Calculated properties

At the r2SCAN meta-GGA level, Au5Ge2Sb2 (C2/m) shows a germanium electric field gradient (V_zz) of 4.07 ×10²¹ V/m², a η_Q(Ge) of 0.84, a magnitude of e²qQ/h at the Ge site of 19.3 MHz, a highest nuclear quadrupole resonance frequency of germanium of 3.02 MHz, an antimony electric field gradient (V_zz) of 12.0 ×10²¹ V/m² and a η_Q(Sb) of 0.16.